Simulation summary

compound & symmetry & theory & N(E$_{F}$) [per eV per atom] \\
\hline
CuRhZr$_{4}$ & Cmmm, no. 65 & DFT-r2SCAN & 0.49 \\
Au$_{2}$La$_{6}$CO & P2$_{1}$/c, no. 14 & DFT-r2SCAN & 0.60 \\
Zn$_{4}$Cu$_{15}$Si & P4/mmm, no. 123 & DFT-r2SCAN & 0.29 \\
ScCuCsS$_{3}$ & Cmcm, no. 63 & DFT-r2SCAN & 0.49 \\
Ni$_{2}$MgY$_{6}$ & Immm, no. 71 & DFT-r2SCAN & 1.07 \\
Zn$_{2}$Y$_{3}$Si$_{3}$ & Cmcm, no. 63 & DFT-r2SCAN & 0.48 \\
Pt$_{2}$Rh & Cmcm, no. 63 & DFT-r2SCAN & 1.28 \\
Ga$_{2}$AuIrCa & P4/nmm, no. 129 & DFT-r2SCAN & 0.44 \\
Pd$_{2}$MgSrGe$_{2}$ & P-3m1, no. 164 & DFT-r2SCAN & 0.40 \\
AlInZn & P2$_{1}$/m, no. 11 & DFT-r2SCAN & 0.31 \\
PdRuNb$_{2}$ & P4/mmm, no. 123 & DFT-r2SCAN & 0.66 \\
Ru$_{3}$Ba$_{2}$O$_{10}$ & C2/m, no. 12 & DFT-r2SCAN & 0.32 \\
TiTaB4 & I-4m2 & DFT-r2SCAN & 0.21 \\
Ga$_{5}$Co$_{6}$Ti & Cmmm, no. 65 & DFT-r2SCAN & 0.28 \\
Ni$_{9}$Nb$_{2}$Y & R-3m, no. 166 & DFT-r2SCAN & 0.93 \\
InZnLa$_{14}$ & P4/mmm, no. 123 & DFT-r2SCAN & 1.01 \\
Sc$_{3}$PS$_{2}$ & Immm, no. 71 & DFT-r2SCAN & 0.42 \\
CrTi & P2$_{1}$/m, no. 11 & DFT-r2SCAN & 0.67 \\
Zn$_{3}$PdSc$_{6}$ & P2$_{1}$/m, no. 11 & DFT-r2SCAN & 0.72 \\
Sr2YZn6 & P6/mmm & DFT-r2SCAN & 0.75 \\
Sr$_{5}$Ba$_{4}$ & I4/mmm, no. 139 & DFT-r2SCAN & 1.10 \\
In$_{3}$PtPd$_{12}$ & P4/mmm, no. 123 & DFT-r2SCAN & 0.94 \\
ScZr2Ni3Al3 & Amm2 & DFT-r2SCAN & 0.48 \\
FrCuCrTe3 & P21/m & r²SCAN+rVV10 & 0.26 \\
Ru$_{3}$NbTi$_{4}$ & Pmmm, no. 47 & DFT-r2SCAN & 0.72 \\
VW3Cr2B4 & Amm2 & DFT-r2SCAN & 0.44 \\
PtMgLa & Pnma, no. 62 & DFT-r2SCAN & 0.64 \\
ScMg4Zr2 & I4/mmm & DFT-r2SCAN & 0.79 \\
Am$_{3}$AlS$_{6}$ & Cmc2$_{1}$, no. 36 & DFT-r2SCAN & 0.40 \\
AlCu$_{4}$Y$_{5}$ & P4/mmm, no. 123 & DFT-r2SCAN & 0.63 \\
CaAuInAl & Amm2 & DFT-r2SCAN & 0.28 \\
Ga$_{4}$Pt$_{3}$MnSr$_{2}$ & P-4m2, no. 115 & DFT-r2SCAN & 0.51 \\